DFT results

Task: estimate the PET-OMAD-S (machine-learned potential) result for Re3Ga [Pm-3n].
Answer: longitudinal sound velocity v_l (polycrystalline) 4.678 km s⁻¹, transverse sound velocity v_t of the polycrystalline aggregate 2.077 km s⁻¹ and θ_D from elastic constants 287.0 K

Q: What does PET-OMAD-S (machine-learned potential) give for NaI [Fm-3m]?
A: The longitudinal sound velocity v_l (polycrystalline) is 2.672 km s⁻¹, the transverse sound velocity v_t of the polycrystalline aggregate is 1.517 km s⁻¹ and the θ_D from elastic constants is 156.7 K.
As measured, NaI (Fm-3m) has a longitudinal speed of sound of 2.72 km/s (298 K), a transverse speed of sound of 1.518 km/s (NaCl structure, polycrystal, derived from elastic constants and density, VRH average) and a Debye temperature of 164 K (rocksalt, calorimetric, low-temperature limit).